| Formula | Symmetry | Case | Theory | Remark | Result |
|---|---|---|---|---|---|
| BaIn2O2 | I41/amd, tetragonal | - | r2SCAN | without LO-TO splitting | ω_max(Γ) 421 cm^-1 |
| MgRhP | Pnma | - | r2SCAN | - | B0 145 GPa |
| CaAg5F8 | I-4 | - | r2SCAN | - | average volume of silver atoms by Bader partitioning 16.5 Å^3; average volume of calcium atoms by Bader partitioning 10.9 Å^3; average volume of fluorine atoms by Bader partitioning 12.0 Å^3 |
| Ag4Sn | C2/m, monoclinic | +3.6% (100) biaxial strain | PBEsol | - | calculated band gap 0.00 eV |
| Fm-3m PbTe(100) on Fm-3m NaI(100) | - | - | r2SCAN+rVV10 with HSE06 band edges | - | valence band discontinuity ΔEv (positive if higher in the film) 1.83 eV; conduction band discontinuity ΔEc (positive if higher in the film) -2.26 eV |
| AgZn3GaS5 | P1, triclinic | - | r2SCAN | - | electron Fröhlich parameter αe 0.495; electron-polaron binding energy Eb 20 meV; electron polaron mass 0.21 mₑ; Fröhlich coupling constant α for holes 1.32; polaron binding energy Ep (holes) 54 meV; average ħω_LO 40 meV |
| La0.5Bi0.5Ga0.5Y0.5O3/KTaO3 heterostructure on KTaO3(001) | - | - | a dielectric-dependent hybrid with spin–orbit coupling | - | valence band discontinuity ΔEv (positive if higher in the first layer) 0.939 eV; calculated band gap Eg of the first layer 3.93 eV; calculated band gap Eg of the second layer 3.77 eV |
| RbTl2IF2 | P21/m, monoclinic | - | r2SCAN+rVV10 | - | electron effective mass me* along the b direction 0.59 mₑ; electron effective mass at 17° from [101] 0.89 mₑ; electron effective mass at 18° from [10−1] 1.1 mₑ |
| Ba4B2ON4 | Cmce | O vacancy | r2SCAN with HSE06 band edges | further charges may be stable | emission FWHM at room temperature for electron capture in charge state +2 0.46 eV |
| W3MoS8 | Imm2 | at 2 GPa | r2SCAN+D3(BJ) | - | hole eff. mass (directional harmonic avg.) 0.610 mₑ |
| Cu2ZrTe2S | C2/m, monoclinic | - | r2SCAN | - | average on-site harmonic force constant for copper 76 N/m; average on-site harmonic force constant for zirconium 167 N/m; average on-site harmonic force constant for tellurium 124 N/m; average on-site harmonic force constant for sulfur 128 N/m |
| CrMoB3 | C2/m | 2 + 2 superlattice | PBEsol | - | magnetic moment per atom 0.08 Bohr magnetons per atom |
| IrO2 | P42/mnm | dilute Co solute | r2SCAN | it replaces Ir | solution energy E_sol at solute saturation 0.40 eV; volume change ΔV -6.0 Å³ per solute atom |
| NaMn6(P3O10)(P2O7)2 | P21/m, monoclinic | - | r2SCAN+U | - | formation energy from the elements -2.47 eV per atom |
| ZrFe4Al8 | I4/mmm, tetragonal | - | r2SCAN | - | % change in a per 1% change in cell volume 0.34; Δc/c0 in percent at a ΔV/V0 of 1% 0.33 |
| Bi5Ru2O12 | C2/m | - | r2SCAN | - | average electron effective mass 2.50 mₑ |
| Ti5Mn7Sn4 | P-43m, cubic | - | r2SCAN | - | maximum local moment m_max 3.54 μ_B; μ_0M_s 0.71 T; absolute value of the spin polarization at EF 24 % |
| Cu2Au6Ge | C2/m | - | r2SCAN | - | ρλ along the worst axis 12.9 ×10⁻¹⁶ Ω m² |
| Na3Nd2ErTe6 | C2/m | - | HSE06 | 4f levels left out | calculated direct band gap 2.33 eV; calculated band-gap energy (incl. SOC) 1.43 eV; calculated SOC-corrected minimum direct gap 2.22 eV |
| NiPdF5 | P-1, triclinic | - | r2SCAN+U | - | elastic tensor component C11 66.8 GPa; elastic tensor component C12 27.2 GPa; elastic tensor component C13 44.1 GPa; elastic tensor component C22 73.8 GPa; elastic tensor component C23 32.3 GPa; elastic tensor component C33 90.4 GPa |
| KPbPuCl6 | P42nm | - | r2SCAN+rVV10 | - | magnetic moment per atom 0.56 Bohr magnetons per atom |
| Mg2OSe | Pmmn, orthorhombic | vacant magnesium site, at (0.25, 0.25, 0.17), Wyckoff 2a | r2SCAN with HSE06 band edges | further charges may be stable | (−/2−) thermodynamic transition level above the valence band edge 0.80 eV; (−/2−) thermodynamic transition level below the conduction band edge 2.77 eV |
| BiRuSbO6 | P-31c, trigonal | (10-10) facet, terminated by Sb (out of RuSb) over half a layer of O, half a layer of O, Ru (out of RuSb) and Bi2O4 | r2SCAN | - | local moment on the ruthenium atoms nearest the surface 1.36 μ_B |
| Co2CuGe3 | C2/m, monoclinic | - | r2SCAN | the magnetic order is undecided | maximum local moment m_max 0.62 μ_B; μ_0M_s 0.12 T; absolute value of the spin polarization at EF 3 %; energy by which FM order is favored over the best competing order 0.0 meV per magnetic atom |